Calculations on Sc2NbZn in P4/mmm (biaxial ε_∥ = -3.6%, (100) plane) with PBEsol yield a lowest optical phonon at the zone centre (negative if imaginary) of 117.3 cm⁻¹.
With HSE06, we obtain for LaCoP in I41md (+1.6% biaxial strain in the (001) plane, other dimensions held) a lowest optical phonon at the zone centre (negative if imaginary) of 70.43 cm⁻¹.
Calculations on AsTe2 in C2/m (shear strain of +1.5% between the [001] and [010] directions) with PBEsol+D3(BJ) yield a lowest optical phonon at the zone centre (negative if imaginary) of 39.17 cm⁻¹.
Calculations on Ti3W3Si4 in Amm2 with PET-OMAD-S (machine-learned potential) yield a lowest optical phonon at the zone centre (negative if imaginary) of 97.83 cm⁻¹.
With SevenNet-l3i5+D3(BJ) (machine-learned potential), we obtain for YAlN2 in C2/m a lowest optical phonon at the zone centre (negative if imaginary) of -46.38 cm⁻¹.
With BEEF-vdW, we obtain for Si6CSn2Ge3 in C2 a lowest optical phonon at the zone centre (negative if imaginary) of 74.60 cm⁻¹.
With PBEsol, we obtain for CoNiCu in P4mm a lowest optical phonon at the zone centre (negative if imaginary) of 103.5 cm⁻¹.
Calculations on ordered Sn0.75Ge0.25Te in Pm with rVV10 yield a lowest optical phonon at the zone centre (negative if imaginary) of 14.78 cm⁻¹.
With r²SCAN, we obtain for FeCo2Pb in Fm-3m a lowest optical phonon at the zone centre (negative if imaginary) of 154.1 cm⁻¹.
With PBEsol, we obtain for ReRuRhGe in F-43m a lowest optical phonon at the zone centre (negative if imaginary) of -148.3 cm⁻¹.
Calculations on ordered GaP0.25As0.5Sb0.25 in I-4 (-3% [110] uniaxial strain, lateral dimensions fixed) with SevenNet-0 (machine-learned potential) yield a lowest optical phonon at the zone centre (negative if imaginary) of 71.47 cm⁻¹.
Calculations on Ga2AlBAs4 in R3m with PET-MAD-S 1.6 (machine-learned potential) yield a lowest optical phonon at the zone centre (negative if imaginary) of 58.53 cm⁻¹, a mean lattice thermal conductivity at 300 K of 25.34 W/(m K), a lattice thermal conductivity across the c axis at 300 K of 27.59 W/(m K), a lattice thermal conductivity along the c axis at 300 K of 20.83 W/(m K) and a mean lattice thermal conductivity at 300 K with a single isotope of each element of 25.83 W/(m K).
With PBEsol, we obtain for LaHfP2 in R-3m a lowest optical phonon at the zone centre (negative if imaginary) of 107.7 cm⁻¹, a resistivity from phonons at 300 K (in the basal plane) of 17.48 μΩ cm, a resistivity from phonons at 300 K (along c) of 18.98 μΩ cm, an electron-phonon coupling constant λ of 0.307 and an electrons' mean free path at 300 K of 8.933 nm.
With r²SCAN, we obtain for Ga3P2N in P3m1 a lowest optical phonon at the zone centre (negative if imaginary) of 76.40 cm⁻¹.
Calculations on ordered Mg0.2Cd0.8Se in I-4 with PET-OMAD-S+D3(BJ) (machine-learned potential) yield a lowest optical phonon at the zone centre (negative if imaginary) of 41.53 cm⁻¹, a mean lattice thermal conductivity at 300 K of 3.235 W/(m K), a lattice thermal conductivity across the c axis at 300 K of 3.300 W/(m K), a lattice thermal conductivity along the c axis at 300 K of 3.105 W/(m K) and a mean lattice thermal conductivity at 300 K with a single isotope of each element of 3.277 W/(m K).
With PBEsol, we obtain for Rb2CaThO4 in P2/m (+3.6% (010) biaxial strain, out-of-plane dimension fixed) a lowest optical phonon at the zone centre (negative if imaginary) of 27.41 cm⁻¹, a mean electronic relative permittivity of 3.564 and a long-wavelength refractive index (mean over directions) of 1.888.
With PBEsol, we obtain for Ba2ZrSnO6 in P4/mmm a lowest optical phonon at the zone centre (negative if imaginary) of 83.46 cm⁻¹, a mean electronic relative permittivity of 4.769, a long-wavelength refractive index (mean over directions) of 2.184 and a birefringence (extraordinary less ordinary index) of 0.005.
With PBEsol, we obtain for Sc2ZrN in Immm a lowest optical phonon at the zone centre (negative if imaginary) of 165.8 cm⁻¹.
With r²SCAN, we obtain for Sc2ZrPdPt2 in C2/c (+2% biaxial strain in the (001) plane, other dimensions held) a lowest optical phonon at the zone centre (negative if imaginary) of -50.96 cm⁻¹.
With r²SCAN, we obtain for ordered HgSn0.5Si0.5As2 in I-4 (+2% (001) biaxial strain, out-of-plane dimension fixed) a lowest optical phonon at the zone centre (negative if imaginary) of 25.74 cm⁻¹.
Calculations on Zr3S5Te in P3m1 (-1.5% uniaxial strain along [11-20]) with rVV10 yield a lowest optical phonon at the zone centre (negative if imaginary) of 21.78 cm⁻¹.
Calculations on Ta2CdCl6 in C2/m with rVV10 yield a lowest optical phonon at the zone centre (negative if imaginary) of 14.13 cm⁻¹.
With HSE06, we obtain for Al2In2N2PAs in Pmm2 (biaxial ε_∥ = +2%, (100) plane) a lowest optical phonon at the zone centre (negative if imaginary) of 87.00 cm⁻¹.
With PET-OMat-S (machine-learned potential), we obtain for ordered NbAs0.25P0.75 in C2 (biaxial ε_∥ = -1.5%, (001) plane) a lowest optical phonon at the zone centre (negative if imaginary) of 145.8 cm⁻¹.